DFT results

With r2SCAN, we obtain for Sr16LuSc15O40 (space group No. 8) a unit cell volume (144 atoms) of 2094 Å³ and a volume per atom of 14.54 Å³.
Calculations on In2Al3Ga3Te4S4 (space group No. 8) with HSE06+D3 yield a cell volume of 876.6 Å³ and a number of atoms in the cell of 32.
Calculations on BeAg2SiTe4 (space group I-4) with r2SCAN yield a volume of the conventional unit cell (16 atoms) of 448.9 Å³.
With r2SCAN+U, we obtain for Mg3Mn3V4O16 (space group No. 155) a volume of the conventional unit cell (hexagonal axes, 156 atoms) of 1786 Å³.
With r2SCAN, we obtain for KCaPdF6 (space group No. 74) a cell volume V of 562.0 Å³ and a number of formula units Z of 4.
Calculations on MgY2GeN4 (space group No. 121) with PBEsol yield a volume of the unit cell of 237.9 Å³ and a number of atoms in the cell of 16.
With HSE06+D3, we obtain for ZnB12O14(OH)10 (space group No. 14) a volume of the unit cell of 826.3 Å³ and a number of atoms in the cell of 94.
With PBEsol, we obtain for BSb (space group No. 216) a unit cell volume of 142.6 Å³, a number of formula units Z of 4 and a volume per atom of 17.83 Å³.
Calculations on Mo2BTeSe4 (space group No. 164) with r2SCAN+D4 yield a unit cell volume of 333.8 Å³ and a number of formula units Z of 2.
With MACE-MPA-0 (machine-learned potential), we obtain for RuPdP (space group F-43m) a unit cell volume of 175.7 Å³, a number of formula units Z of 4 and a volume per atom of 14.64 Å³.
With r2SCAN, we obtain for WAl6Ge (space group No. 200) a unit cell volume (Z = 1) of 124.7 Å³.
Calculations on BaSiSe3 (space group No. 12) with r2SCAN yield a volume of the conventional unit cell of 583.7 Å³ and a number of formula units Z of 4.